According to r2SCAN meta-GGA, ilmenite-type magnesium metasilicate has a net moment per formula unit of 0.00 μB.

According to r2SCANh, HfSnNb2(PO4)6 in R3 has a net moment per formula unit of 0.00 μB.

At the r2SCAN meta-GGA level, SrPd3H in Pm-3m shows a net moment per formula unit of 0.00 μB.

According to HSEsol, Fr2HfCl6 in P-31m has a net moment per formula unit of 0.00 μB.

According to r2SCAN meta-GGA, CeTiB4 in Cmmm has a net moment per formula unit of 0.00 μB.

According to r2SCAN meta-GGA, BaMg2O3 in I4/mmm has a net moment per formula unit of 0.00 μB.

According to r2SCAN meta-GGA, A15 niobium-germanium (remark: the magnetic order is undecided) has a net moment per formula unit of 0.49 μB.

At the r2SCAN meta-GGA level, Fe2Ni3Ag in P4/mmm (remark: doubtful: it relaxed to a cell whose proportions differ from the given one's by over 8%; another spin order may be lower) shows a net moment per formula unit of 8.20 μB.

At the HSE06 hybrid DFT level, IrCo2PdGa4 in C2 (remark: another spin order may be lower) shows a net moment per formula unit of 2.95 μB.

At the r2SCAN+rVV10 level, Co2FeSe3 in P21/m shows a net moment per formula unit of 0.00 μB.

According to r2SCAN+U, Li5Fe2O7 in Cc has a net moment per formula unit of 0.00 μB.

At the r2SCAN meta-GGA level, Lu4Ir7As6 in Im-3m shows a net moment per formula unit of 0.00 μB.